DFT results

Q: What does SevenNet-0 (machine-learned potential) give for Rb2CdF2I2 (I4/mmm, tetragonal)?
A: The unit cell volume (14 atoms) is 435.3 Å³.

Q: What does PET-OMAD-S (machine-learned potential) give for Cd4ZnHgTe6 (cadmium zinc mercury telluride) (P1, triclinic)?
A: The volume of the unit cell (Z = 1) is 398.2 Å³.

Q: What does DFT (PBE) give for HfTaSi4 (F222)?
A: The volume of the conventional unit cell is 368.6 Å³ and the number of formula units Z is 4.

Q: What does r2SCAN meta-GGA give for the Li-Ag-Sn compound Li2AgSn (Fm-3m, cubic)?
A: The unit cell volume is 272.6 Å³ and the number of formula units Z is 4.

Task: estimate the DFT (PBEsol) result for Au2ScBO4 (I-4).
Answer: cell volume 192.4 Å³, number of atoms in the cell 16 and volume per atom 12.03 Å³

Q: What does HSE06 hybrid DFT give for the Mg-La-Sc-Pt compound MgLaScPt2 (F222, orthorhombic)?
A: The conventional cell volume is 439.6 Å³ and the number of atoms in the cell is 20.

Task: estimate the PET-OMAD-S (machine-learned potential) result for ZnAl7 (P4/mmm).
Answer: unit cell volume (8 atoms) 128.2 Å³ and volume per atom 16.02 Å³

Task: estimate the DFT (PBEsol) result for Sr2ZnO2Cl2 (I4/mmm).
Answer: unit cell volume 246.1 Å³ and number of formula units Z 2

Q: What does HSE06 hybrid DFT give for Sn3Si7 (tin silicide) (I-4m2, tetragonal)?
A: The conventional cell volume is 479.0 Å³ and the number of formula units Z is 2.

Task: estimate the DFT-LDA result for As2SSe2 (R-3m, rhombohedral).
Answer: cell volume (hexagonal axes, 15 atoms) 312.5 Å³

Q: What does DFT (PBEsol) give for the La-Zn compound LaZn4 (Cmcm, orthorhombic)?
A: The volume of the conventional unit cell is 375.7 Å³, the number of formula units Z is 4 and the volume per atom is 18.78 Å³.

Q: What does r2SCAN+U give for cobalt orthogermanate (Fd-3m, cubic)?
A: The unit cell volume (56 atoms) is 579.0 Å³.

Q: What does HSE06 hybrid DFT give for FeSi4As2P2 (P1, triclinic)?
A: The cell volume (9 atoms) is 150.4 Å³.

Task: estimate the r2SCAN+D4 result for C14H12O3N4 (P21).
Answer: unit cell volume (66 atoms) 599.3 Å³

Q: What does r2SCAN meta-GGA give for Ni2ZrGe (Pnma)?
A: The conventional cell volume is 228.5 Å³ and the number of atoms in the cell is 16.

Q: What does HSE06 hybrid DFT give for tungstia (P-421m, tetragonal)?
A: The cell volume V (16 atoms) is 222.4 Å³.

Task: estimate the r2SCAN+rVV10 result for ordered ZnTe0.125Se0.875 (F-43m, cubic).
Answer: unit-cell volume (64 atoms) 1480 Å³

Q: What does r2SCAN0 give for Sr3SiO5 (I4/mcm)?
A: The cell volume (Z = 4) is 502.9 Å³.

Q: What does WC give for CaAl2As2 (calcium aluminum arsenide) (R-3m, rhombohedral)?
A: The cell volume V (hexagonal axes, Z = 3) is 347.7 Å³.

Q: What does DFT (PBE) give for TaZrN2 (tantalum zirconium nitride) (P-6m2, hexagonal)?
A: The volume of the conventional unit cell (Z = 1) is 46.47 Å³.

Q: What does DFT (PBE) give for Pd3PtGe4 (palladium platinum germanide) (Pm, monoclinic)?
A: The unit cell volume (8 atoms) is 133.6 Å³.

Q: What does HSE06 hybrid DFT give for the Ti-W-Al compound Ti3W2Al (P4/mmm, tetragonal)?
A: The volume of the conventional unit cell (6 atoms) is 96.33 Å³ and the volume per atom is 16.05 Å³.

Task: estimate the r2SCAN meta-GGA result for AcScO3 (actinium scandium oxide) (Pnma, orthorhombic).
Answer: volume of the conventional unit cell 278.2 Å³ and number of formula units Z 4

Q: What does r2SCAN+rVV10 give for Y6RhBr10 (yttrium rhodium bromide) (P-1, triclinic)?
A: The volume of the unit cell (17 atoms) is 522.6 Å³.

Task: estimate the r2SCAN+rVV10 result for Sb2AsSe2 (C2/m, monoclinic).
Answer: cell volume 532.0 Å³ and number of atoms in the cell 20

Q: What does r2SCAN0 give for Ca2LaInS4 (calcium lanthanum indium sulfide) (P2/m, monoclinic)?
A: The conventional cell volume (Z = 1) is 204.8 Å³.

Task: estimate the MS-PBEl result for NaAgC2 (sodium silver carbide) (P4/mmm, tetragonal).
Answer: unit cell volume 77.76 Å³ and number of atoms in the cell 4

Q: What does DFT (PBEsol) give for 3R-copper indium oxide?
A: The volume of the unit cell (hexagonal axes, Z = 3) is 164.2 Å³.

Q: What does DFT-LDA give for h-BN-type magnesium monoxide?
A: The conventional cell volume is 42.72 Å³ and the number of formula units Z is 2.

Task: estimate the DFT (PBEsol) result for Nb3Ru (P4/mmm).
Answer: volume of the conventional unit cell 65.88 Å³ and number of atoms in the cell 4

Task: estimate the BEEF-vdW result for NbMoTe4 (niobium molybdenum telluride) (Amm2, orthorhombic).
Answer: unit cell volume 331.3 Å³ and number of formula units Z 2

Task: estimate the r2SCAN meta-GGA result for Os4Ir2B5 (osmium iridium boride) (P63/mmc, hexagonal).
Answer: unit-cell volume (22 atoms) 236.9 Å³